r2SCAN+rVV10 gives monoclinic NaTlCe<sub>2</sub>Te<sub>4</sub> (space group P2/m, No. 10) a m<sub>e</sub>* along b of 14 m₀, an effective mass of electrons at an angle of 19° to the crystallographic a axis of 19 m₀ and an effective electron mass at 19° to the ab-plane normal of 47 m₀.